DFT results

Q: What does r2SCAN give for Ca2RhPt3Ge4 [P-4m2]?
A: The interband ε2 (3 eV) is 7.7 and the interband ε2 (5 eV) is 6.2.

Task: estimate the r2SCAN result for LaNiAl₄Ge₂ [R3̄m].
Answer: interband ε2 (0.5 eV) 29, interband ε2 (0.75 eV) 28, interband ε2 (1 eV) 20, interband ε2 (1.25 eV) 15, interband ε2 (1.5 eV) 16 and interband ε2 (2 eV) 21

Task: estimate the r2SCAN result for LaMgPd [Pnma].
Answer: interband ε2 (0.5 eV) 72, interband ε2 (0.75 eV) 55, interband ε2 (1 eV) 39, interband ε2 (1.25 eV) 25, interband ε2 (1.5 eV) 17 and interband ε2 (2 eV) 14

Task: estimate the r2SCAN result for La₂Ir₄GeP₃ [P4̄m2].
Answer: interband ε2 (3 eV) 14 and interband ε2 (5 eV) 9.3

Q: What does r2SCAN give for MgZr2Pt [P4mm]?
A: The interband ε2 (3 eV) is 11 and the interband ε2 (5 eV) is 8.4.

Q: What does r2SCAN give for ScNbFe₄ [F4̄3m]?
A: The interband ε2 (3 eV) is 18 and the interband ε2 (5 eV) is 10.

Task: estimate the r2SCAN result for Ca₆AgZn₅ [Cmmm].
Answer: interband ε2 (3 eV) 6.5 and interband ε2 (5 eV) 3.8

Task: estimate the r2SCAN result for Mg₃Au₂ [I4/mmm].
Answer: interband ε2 (3 eV) 4.5 and interband ε2 (5 eV) 2.7